DFT results

* Ta$_{2}$B$_{2}$C in P$\bar{6}$m2, No. 187: DFT-r2SCAN ΔE$_{f}$ -0.72 eV per atom
* kotoite-type trinickel diborate: HSE06+D3 (remark: D3 may have made this false) ΔE$_{f}$ -1.97 eV per atom
* ordered Ga$_{0.5}$Al$_{0.5}$S in P$\bar{6}$m2, No. 187: DFT (LDA) ΔE$_{f}$ -0.85 eV per atom
* WMn2 in P63/mmc: DFT-r2SCAN ΔE$_{f}$ 0.10 eV per atom